Computed values

DFT-r2SCAN run on Hg2Zn3S2Te3 (R3m), +1.5% shear strain between [1-100] and [11-20] finished: lowest optical phonon frequency at Γ (imaginary shown as negative) = 17.20 1/cm
DFT-r2SCAN run on MgCd₂Te₃ (Cc) finished: lowest optical phonon frequency at Γ (imaginary shown as negative) = 31.04 1/cm
GFN1-xTB (tight binding) run on Ga₂AlP₂As (I4̄m2) finished: lowest optical phonon frequency at Γ (imaginary shown as negative) = 71.96 1/cm
DFT (LDA) run on FeB (iron monoboride) (P6̄m2) finished: lowest optical phonon frequency at Γ (imaginary shown as negative) = 594.5 1/cm
DFT-PBEsol run on MgTe (magnesium telluride) (R3m) finished: lowest optical phonon frequency at Γ (imaginary shown as negative) = 33.20 1/cm, average lattice thermal conductivity at room temperature = 7.706 W/(m·K), phonon thermal conductivity perpendicular to the c-axis at room temperature = 7.718 W/(m·K), κL along the c axis at room temperature = 7.683 W/(m·K), mean phonon thermal conductivity κph at room temperature, excluding phonon-isotope scattering = 7.911 W/(m·K)
DFT-PBEsol run on TiV₂Ir (F4̄3m) finished: lowest optical phonon frequency at Γ (imaginary shown as negative) = 209.5 1/cm, electron-phonon interaction constant lambda = 0.212, electron mean free path at room temperature = 11.09 nm
MACE-MPA-0 (machine-learned potential) run on BeZnSn₂As₄ (I4̄2m) finished: lowest optical phonon frequency at Γ (imaginary shown as negative) = 72.42 1/cm
DFT-HSE06 run on RbLi₂SbBr₆ (R3̄), +0.8% biaxial strain in the (0001) plane finished: lowest optical phonon frequency at Γ (imaginary shown as negative) = 37.04 1/cm
DFT-r2SCAN run on Sn4Si3C (P3m1), +1.5% biaxial strain in the (0001) plane finished: lowest optical phonon frequency at Γ (imaginary shown as negative) = 47.15 1/cm
DFT-PBEsol run on FePdP (P4/nmm) finished: lowest optical phonon frequency at Γ (imaginary shown as negative) = 75.43 1/cm
DFT-PBEsol run on CoGeSi (P2₁/m) finished: lowest optical phonon frequency at Γ (imaginary shown as negative) = 129.2 1/cm
DFT-r2SCAN run on CdHgZn₄Se₆ (P3m1) finished: lowest optical phonon frequency at Γ (imaginary shown as negative) = 19.37 1/cm
DFT-PBEsol run on YInGa2N4 (I-4), -1.2% biaxial strain in the (001) plane finished: lowest optical phonon frequency at Γ (imaginary shown as negative) = 144.3 1/cm, average ε∞ = 6.983, static refractive index n(0) averaged over directions = 2.643
DFT-r2SCAN run on SnHgS2 (P3m1), +1.5% uniaxial strain along [11-20], other dimensions held (remark: doubtful: it relaxed to a cell whose proportions differ from the given one's by over 8%) finished: lowest optical phonon frequency at Γ (imaginary shown as negative) = 14.23 1/cm
DFT-r2SCAN run on ThCr2Si2-type SrCo₂Si₂ (I4/mmm), +1% biaxial strain in the (001) plane, other dimensions held finished: lowest optical phonon frequency at Γ (imaginary shown as negative) = 148.2 1/cm
DFT-PBEsol run on Co2RuSi2 (I4/mmm), +1% biaxial strain in the (001) plane finished: lowest optical phonon frequency at Γ (imaginary shown as negative) = -26.06 1/cm